r2SCAN gives Hf$_{3}$SiO$_{8}$ [P$\bar{4}$3m, No. 215] a volume of the unit cell of 124.9 Å³, a number of formula units Z of 1 and a volume per atom of 10.41 Å³.
r2SCAN gives La$_{2}$BiSn$_{3}$O$_{6}$Br$_{3}$ [Cm, No. 8] a unit-cell volume (30 atoms) of 597.7 Å³ and a volume per atom of 19.92 Å³.
r2SCAN+D3(BJ) gives TiTa [Cmmm, No. 65] a volume of the unit cell (Z = 2) of 68.91 Å³.
PBE gives HoNi4As2 [P42/mnm] a unit cell volume of 196.7 Å³ and a number of atoms in the cell of 14.
PBE+U predicts that MnCo$_{3}$Fe$_{8}$O$_{16}$ [P$\bar{4}$m2, No. 115] has a volume of the conventional unit cell (Z = 1) of 311.9 Å³.
PBEsol predicts that cubic BTO has a unit cell volume of 62.67 Å³ and a number of atoms in the cell of 5.
PET-OMAD-S (machine-learned potential) gives Ba$_{2}$AsCl [R$\bar{3}$m, No. 166] a unit-cell volume (hexagonal axes) of 425.1 Å³, a number of formula units Z of 3 and a volume per atom of 35.43 Å³.
r2SCAN+rVV10 gives Pb$_{3}$SnO$_{6}$ [R$\bar{3}$, No. 148] a unit cell volume (hexagonal axes, 30 atoms) of 426.5 Å³.
r2SCAN predicts that Sr$_{2}$GaO$_{3}$Cl [P4/nmm, No. 129] has a unit cell volume (14 atoms) of 219.1 Å³.
r2SCAN+U+rVV10 predicts that TlCrGe2Br8 [P-3] has a volume of the conventional unit cell (12 atoms) of 348.8 Å³.
r2SCAN predicts that MgHgMn$_{2}$Te$_{4}$ [R3m, No. 160] (remark: not the ground state) has a cell volume V (hexagonal axes) of 802.3 Å³, a number of formula units Z of 3 and a volume per atom of 33.43 Å³.
PBE predicts that Zn3SSeTe [P3m1] has a unit-cell volume (6 atoms) of 145.9 Å³ and a volume per atom of 24.32 Å³.